DFT results

| compound | symmetry | method | result |
|---|---|---|---|
| Sn6Ga7 | R-3m, no. 166 | DFT-r2SCAN | unit cell volume (hexagonal axes, Z = 3) 887.6 Å³ |
| GaAlTl4La6 | C2/m, no. 12 | HSE03 | unit cell volume 724.9 Å³; number of formula units Z 2 |
| GaO | Immm, no. 71 | revTPSS | unit cell volume (Z = 4) 108.6 Å³ |
| PdNi2Co3FeMn | P-1, no. 2 | DFT-PBEsol | unit cell volume (Z = 1) 90.32 Å³; volume per atom 11.29 Å³ |